Calculated properties

Ge3Si (space group R3m) | PBE | volume of the conventional unit cell (hexagonal axes, 12 atoms) 275.8 Å³ | volume per atom 22.98 Å³
CdSn2As2 (space group R-3m) | r2SCAN+rVV10 | volume of the unit cell (hexagonal axes, Z = 3) 363.4 Å³ | volume per atom 24.22 Å³